compound	symmetry	functional	result
Li$_{2}$PaTiS$_{4}$	P2/m	r2SCAN meta-GGA	conventional cell volume 149.8 Å³; number of atoms in the cell 8
BiIrO$_{3}$	Cmcm	r2SCAN+rVV10	conventional cell volume (20 atoms) 244.6 Å³